r²SCAN gives Ti3Re2AlB4 in P63/mmc a net magnetic moment of 0.00 μB/atom.